Computed values

Task: estimate the PBEsol result for orthorhombic BiGaO₃ (Pcca).
Answer: cell volume 276.2 Å³ and number of formula units Z 4

Task: estimate the HSE06 result for rhombohedral PbPdF₆ (R-3m).
Answer: volume of the unit cell (hexagonal axes) 329.8 Å³ and number of atoms in the cell 24